| compound | symmetry | case | method | result |
|---|---|---|---|---|
| Hf₂Zn₃Al(0001) surface | R3̄m, #166 | - | the study of adsorption in HSE06 (starting from r2SCAN's structures) | adsorption energy E_ads of H at the HSE06 level -0.78 eV |
| PdPbSn(100) surface | Cmce, #64 | - | the study of adsorption in HSE06 (starting from r2SCAN's structures) | adsorption energy E_ads of H at the HSE06 level 0.32 eV; E_ads of CO (HSE06) -0.86 eV; HSE06 adsorption energy of H relative to that of CO 1.17 eV |
| ZnBeO₂(100) surface | Pna2₁, #33 | - | the study of adsorption in HSE06 (starting from r2SCAN's structures) | adsorption energy E_ads of H at the HSE06 level 0.53 eV |
| sodium sulfocyanate (NaSCN) | Pnma, #62 | (011)-oriented surface | the study of adsorption in HSE06 (starting from r2SCAN's structures) | adsorption energy E_ads of H at the HSE06 level 1.40 eV |